Computed values

At the an optimally tuned hybrid (PBE-based) level, CsK$_{2}$As$_{7}$P$_{4}$ in P1, No. 1 shows a tuned fraction of short-range exact exchange of 19.9 % and a spread Ω of the Wannier function used in the optimal tuning of 3.52 Å². At the an optimally tuned hybrid (PBE-based) level, MgZnSi$_{2}$O$_{6}$ orthopyroxene shows a tuned fraction of short-range exact exchange of 35.7 % and a spread Ω of the Wannier function used in the optimal tuning of 0.84 Å². At the an optimally tuned hybrid (PBE-based) level, TlScOF$_{2}$ in P4/mmm, No. 123 shows a tuned fraction of short-range exact exchange of 21.1 % and a spread Ω of the Wannier function used in the optimal tuning of 1.37 Å². According to an optimally tuned hybrid (PBE-based), LiCuO2 in C2/m has a tuned fraction of short-range exact exchange of 19.4 % and a spread Ω of the Wannier function used in the optimal tuning of 0.86 Å².